First-principles data

Task: estimate the r2SCAN+rVV10 result for Sn2TeS [#11].
Answer: calculated band gap 0.61 eV

Q: What does PET-OMat-S (machine-learned potential) give for HfZrN2 [#123]?
A: The volume is 11.9 Å³ per atom.

Task: estimate the r2SCAN+rVV10 shifted to the HSE06 gap result for HgCd4Te5 [#160].
Answer: refractive index at long wavelengths 2.84, electronic permittivity 8.08, refractive index at 589 nm 3.07, birefringence at long wavelengths 0.040, birefringence at 589 nm 0.102 and onset of direct absorption at 1 per μm 1.08 eV

Q: What does r2SCAN meta-GGA give for the (10-10) surface of Zr6CO2 [#162] (4.9 Å film)?
A: The density of states within about 0.2 eV of the Fermi level is 0.849 states/eV per atom.